Simulation summary

Formula; Method; Remark; Result
V2C (111) on Ag3Sn (001); r²SCAN+rVV10; -; "interface separation energy 2.76 J/m²; shortest interatomic distance across the interface 2.23 angstrom; junction contact potential -0.60 eV"
Pd3Sn (100) on monoclinic Al2O3 (100); r²SCAN+rVV10; this method failed a lab check: work of separation; interface separation energy 0.90 J/m²
Pm-3m Sr3BiN(110) on P21/m ZrSe3(001); r²SCAN+rVV10; -; "interface separation energy 0.84 J/m²; shortest interatomic distance across the interface 3.09 angstrom; interface dipole barrier -3.02 eV"
P2/c ZnWO4(010) on Cmc21 Si2N2O(010); r²SCAN+rVV10; -; "interface separation energy 2.09 J/m²; shortest interatomic distance across the interface 1.75 angstrom; interface dipole barrier -1.88 eV"
SrAg5 (10-10) on TiC (100); r²SCAN+rVV10; -; "interface separation energy 1.53 J/m²; shortest interatomic distance across the interface 2.23 angstrom; junction contact potential -1.46 eV"
CdBr2 (0001) [4H polytype] on La2Si2O7 (001); r²SCAN+rVV10; -; "interface separation energy 0.212 J/m²; shortest interatomic distance across the interface 3.02 angstrom; interface dipole barrier -1.38 eV"
NdGa2 (0001) on LiZn (111); r²SCAN+rVV10; -; "interface separation energy 2.12 J/m²; shortest interatomic distance across the interface 2.69 angstrom; junction contact potential 1.25 eV"
Pb (100) on NbSb2 (20-1); r²SCAN+rVV10; -; "interface separation energy 1.13 J/m²; shortest interatomic distance across the interface 3.12 angstrom; junction contact potential -1.01 eV"
Re (0001) on Nd2O2Se (0001); r²SCAN+rVV10; this method failed a lab check: work of separation; interface separation energy 1.48 J/m²
GaS (0001) on c-BN (110); r²SCAN+rVV10; -; "interface separation energy 0.269 J/m²; shortest interatomic distance across the interface 3.34 angstrom; interface dipole barrier 0.0534 eV"
La2Hf2O7 (110) on Si (110); r²SCAN+rVV10; -; "interface separation energy 1.24 J/m²; shortest interatomic distance across the interface 1.70 angstrom; interface dipole barrier -1.95 eV"
Cu2ZnGeS4 (001) on YN (100); r²SCAN+rVV10; -; "interface separation energy 1.06 J/m²; shortest interatomic distance across the interface 1.95 angstrom; interface dipole barrier 1.18 eV"
ZrSiSe (001) on perovskite CaSnO3 (010); r²SCAN+rVV10; this method failed a lab check: work of separation; interface separation energy 0.44 J/m²
Ge (110) on SrHfO3 (010), fit 4; r²SCAN+rVV10; -; "interface separation energy 0.899 J/m²; shortest interatomic distance across the interface 1.92 angstrom; interface dipole barrier 1.50 eV"
Mo (110) on MgCl2 (0001); r²SCAN+rVV10; this method failed a lab check: work of separation; interface separation energy 0.279 J/m²
Ru (0001) bonded to Hf-ended SrHfO3 (010) (orthorhombic perovskite type); r²SCAN+rVV10; this method failed a lab check: a work of adhesion's change between two substrates; "work of interfacial separation per unit area 1.68 J/m²; metal–substrate work of adhesion W_a (not exceeding 2σ_metal) 1.68 J/m²; contact angle 119 deg"
NiSi2 (111) on MoSe2 (0001); r²SCAN+rVV10; this method failed a lab check: work of separation; interface separation energy 0.392 J/m²
ZnSe (100) on hexagonal ZnS (10-10) [4H polytype]; r²SCAN+rVV10; -; "interface separation energy 0.556 J/m²; shortest interatomic distance across the interface 2.28 angstrom; interface dipole barrier -0.252 eV"
Ag (111) bonded to LiYF4 (112) (scheelite type); r²SCAN+rVV10; this method failed a lab check: a work of adhesion's change between two substrates; "work of interfacial separation per unit area 0.40 J/m²; metal–substrate work of adhesion W_a (not exceeding 2σ_metal) 0.40 J/m²; contact angle 133 deg"
ScRh3 (100) on ThSe (100); r²SCAN+rVV10; -; "interface separation energy 3.39 J/m²; shortest interatomic distance across the interface 2.50 angstrom; junction contact potential 2.35 eV"
InN (10-10) on hexagonal GaN (11-20); r²SCAN+rVV10; -; "interface separation energy 1.97 J/m²; shortest interatomic distance across the interface 1.54 angstrom; interface dipole barrier -0.0732 eV"
Pa-3 SrN2O6(110) on R-3m SnSb2Te4(0001); r²SCAN+rVV10; -; "interface separation energy 0.182 J/m²; shortest interatomic distance across the interface 3.19 angstrom; interface dipole barrier 0.367 eV"
CoAl2O4 (100) on LiF (100); r²SCAN+rVV10; -; "interface separation energy 0.778 J/m²; shortest interatomic distance across the interface 1.76 angstrom; interface dipole barrier 0.734 eV"
YB2 (10-10) on Sr2Sn (001); r²SCAN+rVV10; this method failed a lab check: work of separation; interface separation energy 2.02 J/m²